Computed values

SeO2 (space group P42/mbc) (at 1.5 GPa) was studied in r²SCAN+D3(BJ), where its volume change equals -4.383 %.
Within r²SCAN, Ti-site Pb (Pb_Ti) (site 3 of 3) in hafnium titanium nitride Hf2Ti5N7 (space group R-3m) (with 6.67% lead) is found to have an electronic DOS in a window of about ±0.4 eV centered on the Fermi energy of 0.375 states/eV per atom.
hafnium titanate (HfTiO4) (space group P-1) was studied in r²SCAN, where its electron–LO-phonon coupling constant α_e equals 4.63, its hole Fröhlich parameter α_h equals 2.78, its polaronic binding energy of a hole equals 239 meV, its polaron-renormalised hole mass equals 3.7 mₑ and its average ħω_LO equals 82 meV.
BaCa2Ag2 (space group P21/m) was studied in r²SCAN, where its resistivity–mean free path product along the worst axis equals 38.4 ×10⁻¹⁶ Ω m².
Within mTASK, Pb5S2SeTe2 (space group I4mm) is found to have a harmonic average of the effective mass of holes over crystal directions of 0.215 mₑ and an optical transition energy (median) of 3.680 eV.
Within r²SCAN, the strontium iridium palladium silicide SrIrPdSi2 (space group I-4m2) is found to have a partial DOS of Sr 4d states at E_F per eV and Sr atom of 0.41, a partial DOS of Ir 5d states at E_F per eV and Ir atom of 0.82, a partial DOS of Pd 4d states at E_F per eV and Pd atom of 0.45 and a partial DOS of Si 3p states at E_F per eV and Si atom of 0.40.
Within r²SCAN+rVV10, C8H5F3O2 (space group P21/c) is found to have a 2p orbital population per C atom (occupied states) of 2.6, a DOS-weighted average of E − E_VBM over occupied C 2p states of -4.57 eV, a 1s orbital population per H atom (occupied states) of 0.6, a DOS-weighted average of E − E_VBM over occupied H 1s states of -5.44 eV, a 2p orbital population per O atom (occupied states) of 4.7 and a DOS-weighted average of E − E_VBM over occupied O 2p states of -3.67 eV.
FeRuRh2 (space group P4/mmm) was studied in r²SCAN, where its ε″ (interband, 3 eV) equals 19 and its ε″ (interband, 5 eV) equals 5.1.
scandium(III) selenide (Sc2Se3) (space group R-3) was studied in GGA-PBEsol, where its lowest optical phonon frequency at Γ (imaginary shown as negative) equals 90.65 1/cm.
the V-Ga-Al compound V2GaAl2 (space group C2/c) was studied in r²SCAN, where its E_form equals -0.2 eV per atom.
Within GGA-PBEsol, AlIn3N2P2 (space group Cm) (constrained to the In3AlN2As2 lattice) is found to have a calculated band-gap energy of 0.0 eV.
Zr2Nb2C3 (space group C2/m) was studied in MS-PBEl (remark: doubtful: it includes the strain energy of another functional's geometry), where its E_form equals -0.8 eV per atom.
Within PET-MAD-S 1.6+D3(BJ) (machine-learned potential), HfTiS4 (space group P-3m1) (1 + 1 superlattice) is found to have a mean atomic volume of 21 Å3/atom.
Within r²SCAN+rVV10, the InVO4(011)/Ta3N5(110) interface is found to have a work of separation per unit area of 1.39 J/m^2, a shortest nearest-neighbor distance across the interface of 2.06 angstrom and an interface dipole potential of 0.290 eV.
the Zr5Te4(110)/hexagonal GaN(11-20) interface was studied in r²SCAN+rVV10 (remark: this method failed a lab check: work of separation), where its work of separation per unit area equals 1.35 J/m^2.
The (001) surface plane of CuOSbSe2Sr (space group P21/m) (Cu termination above Se, from the bulk band edges) was studied in r²SCAN, where its conduction band minimum below the vacuum level equals 3.8 eV.
FeCo3Ir4 (space group I4/mmm) was studied in r²SCAN, where its J_s equals 0.001 T and its spin polarization at E_F equals 1 %.
Within HISS, a neutral Cu-on-Y antisite defect (Cu_Y) in Y-Ni-Cu compound Y2Ni3Cu (space group P63/mmc) (supercell of 36 atoms) is found to have an electronic DOS in a window of about ±0.4 eV centered on the Fermi energy of 0.358 states/eV per atom.
the strontium ruthenium rhodium boride Sr2Ru2Rh3B4 (space group Fmmm) was studied in r²SCAN, where its partial DOS of Sr 4d states at E_F per eV and Sr atom equals 0.24, its partial DOS of Ru 4d states at E_F per eV and Ru atom equals 0.65, its partial DOS of Rh 4d states at E_F per eV and Rh atom equals 0.45 and its partial DOS of B 2p states at E_F per eV and B atom equals 0.30.
Within r²SCAN, the La-Pd-Sn compound La3Pd4Sn7 (space group C2/m) is found to have a Fermi-level density of states g(E_F) in the presence of SOC of 0.49 per eV per atom.
Within r²SCAN+rVV10 with HSE06 band edges, the TaO2(110)/cubic LaAlO3(110) interface (remark: this method failed a lab check: a barrier's change between two metals on one substrate) is found to have an n-SBH of 0.86 eV and a p-SBH of 4.01 eV.
Within r²SCAN with HSE06 band edges, a crystalline TaN/a-Al2O3 gate stack (remark: a learned potential made the glass; doubtful) is found to have a p-SBH of 3.85 eV.
a GeS/ZrS3 heterobilayer was studied in r²SCAN+rVV10, where its interlayer adhesion energy equals 16.6 meV Å⁻², its interlayer spacing equals 3.29 angstrom and its interface dipole energy equals 0.0526 eV.
the Sc-Zr-Nb-Fe compound ScZr2NbFe8 (space group P-4m2) (double counting: fixed, bands: pbesol, kelvin: 600) was studied in PBEsol+DMFT at 600 K with a fixed double counting, paramagnetic, where its band gap of the paramagnetic state from DMFT equals 0.0 eV, its DMFT mass enhancement equals 2.12, its linear specific-heat coefficient γ (DMFT, per f.u.) equals 126.2 mJ/(mol K²), its largest long-lived local moment of the paramagnet along a single axis from dynamical mean-field theory equals 0.94 Bohr magnetons and its maximum instantaneous local moment along a single axis (DMFT) equals 2.03 Bohr magnetons.